## Al4Gd4O11 in #1
r2SCAN meta-GGA results
electron density of states mass: 28 m_e
effective density of conduction states at 300 K: 3.7e+21 per cm³
distance to the next conduction band of its spin: 0.01 eV
hole mass: 1.0 m_e
hole density of states mass: 1.5 m_e
effective density of valence states at 300 K: 4.5e+19 per cm³

## Bi2YO4At in #123
r2SCAN meta-GGA results
electron density of states mass: 0.20 m_e
effective density of conduction states at 300 K: 2.3e+18 per cm³
distance to the next conduction band: 2.02 eV
hole mass: 0.51 m_e
hole density of states mass: 2.6 m_e
effective density of valence states at 300 K: 1.1e+20 per cm³

## RuSe3O9 in #9
r2SCAN meta-GGA results
electron density of states mass: 8.8 m_e
effective density of conduction states at 300 K: 6.6e+20 per cm³
distance to the next conduction band of its spin: 0.32 eV
hole mass: 4.5 m_e
hole density of states mass: 3.9 m_e
effective density of valence states at 300 K: 1.9e+20 per cm³

## C18H38FeN14Ni in #2
r2SCAN+rVV10 results
electron density of states mass: 9.9 m_e
effective density of conduction states at 300 K: 7.8e+20 per cm³
distance to the next conduction band of its spin: 0.18 eV
distance to the conduction bottom of the other spin: 1.31 eV
hole mass: 14 m_e
hole density of states mass: 6.9 m_e

## C3H4N8O4 in #2
r2SCAN+rVV10 results
electron density of states mass: 7.1 m_e
effective density of conduction states at 300 K: 4.8e+20 per cm³
distance to the next conduction band: 0.04 eV
hole mass: 31 m_e
hole density of states mass: 17 m_e
effective density of valence states at 300 K: 1.8e+21 per cm³

## Cs2MnAsO7C in #11
r2SCAN+U results
electron density of states mass: 12 m_e
effective density of conduction states at 300 K: 1.1e+21 per cm³
distance to the next conduction band of its spin: 0.00 eV
hole mass: 11 m_e
hole density of states mass: 14 m_e
effective density of valence states at 300 K: 1.3e+21 per cm³

## SnU3K2S8 in #160
r2SCAN+rVV10 results
electron density of states mass: 5.5 m_e
effective density of conduction states at 300 K: 3.2e+20 per cm³
distance to the next conduction band of its spin: 0.03 eV
distance to the conduction bottom of the other spin: 0.71 eV
hole mass: 8.5 m_e
hole density of states mass: 7.0 m_e

## Ca2BiVO6 in Cmc21
r2SCAN meta-GGA results
electron density of states mass: 21 m_e
effective density of conduction states at 300 K: 2.4e+21 per cm³
distance to the next conduction band: 0.00 eV
hole mass: 4.4 m_e
hole density of states mass: 8.2 m_e
effective density of valence states at 300 K: 5.9e+20 per cm³

## RbPdPSe4 in I4/mcm
r2SCAN+rVV10 results
electron density of states mass: 1.2 m_e
effective density of conduction states at 300 K: 3.2e+19 per cm³
distance to the next conduction band: 0.50 eV
hole mass: 1.9 m_e
hole density of states mass: 1.9 m_e
effective density of valence states at 300 K: 6.5e+19 per cm³

## NpRh2Cs2S6 in #12
r2SCAN+rVV10 results
electron density of states mass: 4.6 m_e
effective density of conduction states at 300 K: 2.4e+20 per cm³
distance to the next conduction band of its spin: 0.00 eV
hole mass: 5.4 m_e
hole density of states mass: 4.7 m_e
effective density of valence states at 300 K: 2.6e+20 per cm³

## MgTlCsBr4 in #11
r2SCAN+rVV10 results
electron density of states mass: 1.5 m_e
effective density of conduction states at 300 K: 4.6e+19 per cm³
distance to the next conduction band: 0.14 eV
hole mass: 1.4 m_e
hole density of states mass: 1.8 m_e
effective density of valence states at 300 K: 6e+19 per cm³

## ZrCsPS5 in #2
r2SCAN+rVV10 results
electron density of states mass: 4.1 m_e
effective density of conduction states at 300 K: 2.1e+20 per cm³
distance to the next conduction band: 0.43 eV
hole mass: 3.2 m_e
hole density of states mass: 4.2 m_e
effective density of valence states at 300 K: 2.2e+20 per cm³

## PaLiCS in #166
r2SCAN meta-GGA results
electron density of states mass: 1.6 m_e
effective density of conduction states at 300 K: 5.1e+19 per cm³
distance to the next conduction band: 0.62 eV
hole mass: 1.2 m_e
hole density of states mass: 3.7 m_e
effective density of valence states at 300 K: 1.8e+20 per cm³

## CoSb3 skutterudite
r2SCAN meta-GGA results
electron density of states mass: 1.1 m_e
effective density of conduction states at 300 K: 3e+19 per cm³
distance to the next conduction band: 0.00 eV
hole mass: 0.13 m_e
hole density of states mass: 0.11 m_e
effective density of valence states at 300 K: 9.4e+17 per cm³
lab value: hole mass 0.07 m_e (approximate value)

## BiAgCs2F6 in #225
r2SCAN meta-GGA results
electron density of states mass: 2.1 m_e
effective density of conduction states at 300 K: 7.7e+19 per cm³
distance to the next conduction band: 1.22 eV
hole mass: 0.94 m_e
hole density of states mass: 2.3 m_e
effective density of valence states at 300 K: 8.6e+19 per cm³

## Tl2KBS3 in #11
r2SCAN+rVV10 results
electron density of states mass: 0.95 m_e
effective density of conduction states at 300 K: 2.3e+19 per cm³
distance to the next conduction band: 0.40 eV
hole mass: 0.66 m_e
hole density of states mass: 1.2 m_e
effective density of valence states at 300 K: 3.4e+19 per cm³

## C5H6Cl2GaN in #2
r2SCAN+rVV10 results
electron density of states mass: 5.5 m_e
effective density of conduction states at 300 K: 3.2e+20 per cm³
distance to the next conduction band: 0.09 eV
hole mass: 8.4 m_e
hole density of states mass: 10 m_e
effective density of valence states at 300 K: 8e+20 per cm³

## Np3YRb4O12 in #229
r2SCAN meta-GGA results
electron density of states mass: 1.7 m_e
effective density of conduction states at 300 K: 5.6e+19 per cm³
distance to the next conduction band of its spin: 0.01 eV
distance to the conduction bottom of the other spin: 0.25 eV
hole mass: 11 m_e
hole density of states mass: 6.9 m_e

## AlBiSeCl4 in #82
r2SCAN+rVV10 results
electron density of states mass: 5.9 m_e
effective density of conduction states at 300 K: 3.6e+20 per cm³
distance to the next conduction band: 0.02 eV
hole mass: 17 m_e
hole density of states mass: 14 m_e
effective density of valence states at 300 K: 1.3e+21 per cm³

## C9H6FeO8 in P-1
r2SCAN+rVV10 results
electron density of states mass: 14 m_e
effective density of conduction states at 300 K: 1.3e+21 per cm³
distance to the next conduction band: 0.02 eV
hole mass: 15 m_e
hole density of states mass: 12 m_e
effective density of valence states at 300 K: 1.1e+21 per cm³

## GaSiPS in #156
r2SCAN+rVV10 results
electron density of states mass: 1.5 m_e
effective density of conduction states at 300 K: 4.6e+19 per cm³
distance to the next conduction band: 0.30 eV
hole mass: 0.47 m_e
hole density of states mass: 1.1 m_e
effective density of valence states at 300 K: 2.7e+19 per cm³

## Al(OH)2Cl·2H2O in #15
r2SCAN+rVV10 results
electron density of states mass: 0.49 m_e
effective density of conduction states at 300 K: 8.5e+18 per cm³
distance to the next conduction band: 2.45 eV
hole mass: 17 m_e
hole density of states mass: 20 m_e
effective density of valence states at 300 K: 2.3e+21 per cm³

## SnPb4PoS4 in #160
r2SCAN+rVV10 results
electron density of states mass: 0.35 m_e
effective density of conduction states at 300 K: 5.1e+18 per cm³
distance to the next conduction band: 1.10 eV
hole mass: 0.15 m_e
hole density of states mass: 0.34 m_e
effective density of valence states at 300 K: 5e+18 per cm³

## K3Fe2P3O12 in #15
r2SCAN+U results
electron density of states mass: 23 m_e
effective density of conduction states at 300 K: 2.7e+21 per cm³
distance to the next conduction band of its spin: 0.00 eV
hole mass: 40 m_e
hole density of states mass: 16 m_e
effective density of valence states at 300 K: 1.6e+21 per cm³